InFe6Si [P4/mmm, No. 123]; DFT-PBEsol; unit cell volume: 94.27 Å³; number of atoms in the cell: 8
Cd4S2SeTe [Cm, No. 8]; DFT-PBEsol; unit cell volume: 441.3 Å³; number of formula units Z: 2; volume per atom: 27.58 Å³
ZnFe2Zr8 [C2/m, No. 12]; DFT (r2SCAN); conventional cell volume (22 atoms): 440.9 Å³
K3Ho3PaS8 [R-3m]; r2SCAN+rVV10; unit cell volume (hexagonal axes, 45 atoms): 1219 Å³
Hg4Zn2Se3S3 [P1, No. 1]; HISS+SOC; unit-cell volume (Z = 1): 296.0 Å³
chalcopyrite InLiSe2; DFT-PBEsol; unit cell volume: 412.9 Å³; number of formula units Z: 4; volume per atom: 25.81 Å³
Bi2LuLa5O6 [Cm, No. 8]; DFT-PBEsol; unit cell volume (28 atoms): 593.8 Å³
Ag2SrO2 [I4_1/amd, No. 141]; DFT-PBEsol; conventional cell volume (20 atoms): 327.9 Å³
Sn2Cu2Y2Se5S [P1, No. 1]; BEEF-vdW; unit cell volume: 299.5 Å³; number of formula units Z: 1
Zr2RuNiBi2 [I-42d]; LC-ωPBE; cell volume V: 483.4 Å³; number of atoms in the cell: 24
Pt2ScLa2 [P4/mbm, No. 127]; DFT (r2SCAN); volume of the unit cell (Z = 2): 249.2 Å³
fcc Co; SevenNet-l3i5 (machine-learned potential); unit cell volume: 43.76 Å³; number of atoms in the cell: 4